Computed values

## Lu2MoO6 (C2/c, #15), holes
HSE06+SOC results
highest power factor over relaxation time (300 K): 9.5 ×10¹⁰ W/(m K² s)
highest power factor over relaxation time (600 K): 13 ×10¹⁰ W/(m K² s)
highest power factor over relaxation time (900 K): 15 ×10¹⁰ W/(m K² s)